| Crystal | Symmetry | Method | Result |
|---|---|---|---|
| Cu3O3Y | P2/c | PET-MAD, harmonic, at constant volume, on a structure that the potential relaxed and DFT didn't | constant-volume heat capacity CV at 298 K (MLIP, harmonic approximation) 142.8 J/(mol K) |
| lutetium oxysulphide (Lu2O2S) | P-3m1 | DFT-r2SCAN | CV at 50 K 21.5 J/(mol K); CV at 100 K 52.0 J/(mol K); CV at 200 K 88.5 J/(mol K); CV at 298 K 104.5 J/(mol K); CV at 600 K 119.0 J/(mol K); CV at 1000 K 122.5 J/(mol K) |